Computed values

When ferrous molybdate (No. 13) (start: r²SCAN) is calculated with spin-polarised G0W0 from r2SCAN (with r2SCAN+U's spin-orbit coupling added), the splitting of the conduction edge between the spins by G0W0 from r2SCAN with spin-orbit coupling is 0.00 eV and the margin from the conduction edge up to the lowest empty d level by G0W0 from r2SCAN with spin-orbit coupling is 0.00 eV.